We ran MS2 on TaZr2Si3C6 [P3m1] (remark: doubtful: the average over energy may be far from the value at the Fermi level itself, and can even change the other way) and found that its density of states within about 0.4 eV of the Fermi level is 0.236 states/eV per atom.

When a neutral Zn vacancy (site 2 of 4) in Mg3RhZn8 [Cm] (36-atom cell) is calculated with r2SCAN, the density of states within about 0.4 eV of the Fermi level is 0.226 states/eV per atom.